{"compound": "Y2Ni2Au", "space_group": "Cmmm", "system": "(010) surface, ending in half a plane of Au over Y", "method": "r²SCAN", "WF [eV]": 4.04}
{"compound": "Pr3NiTe", "space_group": "P21/m", "system": "(10-1) surface, no spin", "method": "r2SCAN+rVV10", "WF [eV]": 3.13}
{"compound": "CaIrZn2", "space_group": "Cmcm", "system": "(010) surface, ending in Ca over 2 Zn", "method": "r²SCAN", "WF [eV]": 2.58}
{"compound": "U2Ti", "space_group": "P6/mmm", "system": "(11-20) surface", "method": "r²SCAN", "WF [eV]": 3.75}
{"compound": "Li2CdGe", "space_group": "Fm-3m", "system": "(100) surface", "method": "r2SCAN+D4", "WF [eV]": 3.03}
{"compound": "monoclinic AlCa8Ga2", "space_group": "C2/m, #12", "system": "(201) slab, outermost layer Ca, subsurface 2 Ca", "method": "r²SCAN", "WF [eV]": 2.43}
{"compound": "cubic CInLa3", "space_group": "Pm-3m, #221", "system": "(100) slab, outermost layer La2C, subsurface LaIn", "method": "r²SCAN", "WF [eV]": 2.79}
{"compound": "tetragonal Fe4Si7Ta4", "space_group": "I4/mmm, #139", "system": "(100) slab, outermost layer 3 Si, subsurface Ta", "method": "r²SCAN", "WF [eV]": 4.94}
{"compound": "orthorhombic CrHf2N3", "space_group": "Immm, #71", "system": "(001) slab, 9.2 Å thick film", "method": "r²SCAN", "WF [eV]": 3.77}
{"compound": "hexagonal Ag6BaSr2", "space_group": "P6/mmm, #191", "system": "(10-10) slab, 14.2 Å thick film", "method": "HSE", "WF [eV]": 3.19}
{"compound": "Fe6Ge5", "space_group": "C2/m", "system": "(001) surface, ending in Fe over 2 Ge", "method": "r²SCAN", "WF [eV]": 4.20}
{"compound": "rhombohedral Cu2Mn3NiO8", "space_group": "R-3m, #166", "system": "(10-11) slab, outermost layer half a layer of Mn, subsurface Cu", "method": "r²SCAN", "WF [eV]": 3.92}
{"compound": "monoclinic RuSc2Si2", "space_group": "C2/m, #12", "system": "(20-1) slab, outermost layer Sc, subsurface Si", "method": "r²SCAN", "WF [eV]": 3.24}
{"compound": "tetragonal Al8Ho2Ni", "space_group": "P4/mmm, #123", "system": "(103) slab, spin-restricted", "method": "r²SCAN", "WF [eV]": 3.97}
{"compound": "NbNiSi", "space_group": "P-62m", "system": "(20-21) surface, no spin", "method": "r²SCAN", "WF [eV]": 4.37}
{"compound": "hexagonal ordered Cs0.75K0.25", "space_group": "P63/mmc, #194", "system": "(30-31) slab", "method": "r2SCAN+rVV10", "WF [eV]": 2.09}
{"compound": "In2Se", "system": "(001) film, about 9 Å thick, with lithium in place of the outermost indium", "method": "WC", "WF [eV]": 2.43}
{"compound": "tetragonal Cu6La2P5", "space_group": "I4/mmm, #139", "system": "(105) slab", "method": "r²SCAN", "WF [eV]": 4.53}
{"compound": "CoSn-type PbRh", "system": "(10-10) slab, outermost layer Pb, subsurface 2 Rh", "method": "r²SCAN", "WF [eV]": 4.02}
{"compound": "cubic AlBe4Pt", "space_group": "F-43m, #216", "system": "(100) slab", "method": "r²SCAN", "WF [eV]": 4.78}
{"compound": "NbNiIr", "space_group": "Pnma", "system": "(100) surface, no spin", "method": "r²SCAN", "WF [eV]": 4.12}
{"compound": "orthorhombic CeSe3Yb", "space_group": "Cmcm, #63", "system": "(001) slab, outermost layer Se, subsurface Yb", "method": "r2SCAN+rVV10", "WF [eV]": 5.12}
{"compound": "Hf5Si3N", "space_group": "P63/mcm", "system": "(10-11) surface", "method": "GGA-PBEsol", "WF [eV]": 3.51}
{"compound": "VIr3", "space_group": "Pm-3m", "system": "(111) surface", "method": "r²SCAN", "WF [eV]": 5.41}
{"compound": "B2 TcV", "system": "(100) slab, outermost layer Tc, subsurface V", "method": "r²SCAN", "WF [eV]": 3.89}
{"compound": "tetragonal Fe2MnNi3", "space_group": "P4/nmm, #129", "system": "(100) slab, 7.0 Å thick film", "method": "r²SCAN", "WF [eV]": 4.49}
{"compound": "AuCaInMg", "system": "(110) film, thickness ≈ 12 Å, indices referred to the ordered cell, Zn substituted for the outermost In", "method": "r²SCAN", "WF [eV]": 3.78}
{"compound": "tetragonal Al3TaZr4", "space_group": "I4/mcm, #140", "system": "(211) slab", "method": "r²SCAN", "WF [eV]": 3.42}
{"compound": "tetragonal H5Li4Ru", "space_group": "I4/m, #87", "system": "(110) slab", "method": "GGA-PBEsol", "WF [eV]": 1.43}
{"compound": "cubic BaGaPd", "space_group": "P213, #198", "system": "(100) slab", "method": "r²SCAN", "WF [eV]": 2.62}
{"compound": "D03 Fe3Ga", "system": "(211) slab", "method": "r²SCAN", "WF [eV]": 4.25}
{"compound": "hexagonal Al3In2PdY3", "space_group": "P-62m, #189", "system": "(10-10) slab, 18.5 Å thick film", "method": "r2SCAN+SOC", "WF [eV]": 3.55}